First-principles data

## Y₂Zn₁₇ (space group R3̄m)
r2SCAN meta-GGA results
% change in a per 1% change in cell volume: 0.34
percent expansion of the c axis for 1% volume expansion: 0.33

## Hf2Pt3 (space group I4/mmm)
r2SCAN meta-GGA results
% change in a per 1% change in cell volume: 0.33
percent expansion of the c axis for 1% volume expansion: 0.33

## HgCdTe₂ (space group P4̄m2)
r²SCAN+rVV10 results
% change in a per 1% change in cell volume: 0.33
percent expansion of the c axis for 1% volume expansion: 0.33

## InWO₂ (space group C2/m)
r²SCAN+U results
% change in a per 1% change in cell volume: 0.62
percentage b-axis strain at 1% volumetric strain: 0.28
percent expansion of the c axis for 1% volume expansion: 0.17

## Al2GeSe (space group I-42d)
r2SCAN meta-GGA results
% change in a per 1% change in cell volume: 0.34
percent expansion of the c axis for 1% volume expansion: 0.31

## BaSe2O5 (space group P21/c)
r2SCAN meta-GGA results
% change in a per 1% change in cell volume: 0.25
percentage b-axis strain at 1% volumetric strain: 0.44
percent expansion of the c axis for 1% volume expansion: 0.31

## titanium dioxide(B)
r2SCAN meta-GGA results
% change in a per 1% change in cell volume: 0.34
percentage b-axis strain at 1% volumetric strain: 0.31
percent expansion of the c axis for 1% volume expansion: 0.34

## Mn₂AlSi (space group I4/mmm)
r2SCAN meta-GGA results
% change in a per 1% change in cell volume: 0.31
percent expansion of the c axis for 1% volume expansion: 0.39

## yttrium hexacyanocobaltate (YCo(CN)₆) (space group P6₃/mmc)
r2SCAN meta-GGA results
% change in a per 1% change in cell volume: 0.50
percent expansion of the c axis for 1% volume expansion: -0.01

## YS2 (space group C2/m)
r2SCAN meta-GGA results
% change in a per 1% change in cell volume: 0.18
percentage b-axis strain at 1% volumetric strain: 0.48
percent expansion of the c axis for 1% volume expansion: 0.33

## Ba₂Cu₃VS₆ (space group C2/c)
r2SCAN meta-GGA results
% change in a per 1% change in cell volume: 0.32
percentage b-axis strain at 1% volumetric strain: 0.29
percent expansion of the c axis for 1% volume expansion: 0.09

## CaNi(SO₄)₂ (space group C2/m)
r²SCAN+U results
% change in a per 1% change in cell volume: 0.52
percentage b-axis strain at 1% volumetric strain: 0.11
percent expansion of the c axis for 1% volume expansion: 0.36

## α-Ti (space group P63/mmc)
r2SCAN meta-GGA results
% change in a per 1% change in cell volume: 0.33
percent expansion of the c axis for 1% volume expansion: 0.33

## BaGe₃ (space group P6₃/mmc)
r2SCAN meta-GGA results
remark: In frozen waves, with the same functional and other k-points, the mode nearest to the one at 124 cm⁻¹ lies at 114, so that frequency is doubtful; In frozen waves, with the same functional and other k-points, the mode nearest to the one at 168 cm⁻¹ lies at 180, so that frequency is doubtful
% change in a per 1% change in cell volume: 0.33
percent expansion of the c axis for 1% volume expansion: 0.34

## CaPtIn (space group Pnma)
r2SCAN meta-GGA results
% change in a per 1% change in cell volume: 0.45
percentage b-axis strain at 1% volumetric strain: 0.35
percent expansion of the c axis for 1% volume expansion: 0.21